DFT results

Q: What does r2SCAN give for FeRuRhGe (space group F-43m)?
A: The net moment is 4.60 μB/formula unit.

Task: estimate the r2SCAN result for Sb2AsF9 (space group Ama2, #40).
Answer: net moment 0.00 μB/formula unit

Q: What does r²SCAN+rVV10 give for SbAs7 (space group P1, #1)?
A: The net moment is 0.00 μB/formula unit.

Q: What does PBEsol give for CrPd3As2 (space group Ibam) (remark: another spin order may be lower)?
A: The net moment is 1.87 μB/formula unit.

Task: estimate the r²SCAN+rVV10 result for KAuI3 (space group P21/c, #14).
Answer: net moment 0.00 μB/formula unit

Task: estimate the r²SCAN+rVV10 result for CsBCl4 (space group I41/amd, #141).
Answer: net moment 0.00 μB/formula unit

Task: estimate the HSE06 result for Ag2BaSnS4 (space group I222, #23).
Answer: net moment 0.00 μB/formula unit

Q: What does optB88-vdW+SOC give for Mn2PtPdNi4 (space group Pmm2, #25) (remark: another spin order may be lower)?
A: The net moment is 9.64 μB/formula unit.